Calculated properties

compound & space group & system & functional & remark & result \\
\hline
tetragonal AgY₂AsTe₂ & I4̄m2 & - & GGA-PBEsol & without LO-TO splitting & highest zone-center phonon frequency 201 cm⁻¹ \\
Al$_8$NiTa$_2$Ti & Fmmm & Fmmm ordered phase, 80% dissimilar pairs & PBEsol+DMFT & - & calculated band gap 0.0 eV \\
Rb$_2$SiGeH$_6$ & Pm & - & N12 & - & mean electronic relative permittivity 3.377; long-wavelength refractive index (mean over directions) 1.838 \\
Pd4CoNi4 & I4/mmm & - & EV93 & - & net magnetic moment 0.7 μB per atom \\